DFT results

Calculations on Th2NaK3O6 (C2/c) with r²SCAN yield a one-dimensional rms displacement of K atoms at 298 K of 0.128 Å, a one-dimensional rms displacement of Na atoms at 298 K of 0.136 Å, a one-dimensional rms displacement of Th atoms at 298 K of 0.076 Å and a one-dimensional rms displacement of O atoms at 298 K of 0.101 Å.
With r2SCAN+rVV10, we obtain for MoWTe3Se (P3m1) a one-dimensional rms displacement of W atoms at 298 K of 0.073 Å, a one-dimensional rms displacement of Mo atoms at 298 K of 0.073 Å, a one-dimensional rms displacement of Te atoms at 298 K of 0.078 Å and a one-dimensional rms displacement of Se atoms at 298 K of 0.079 Å.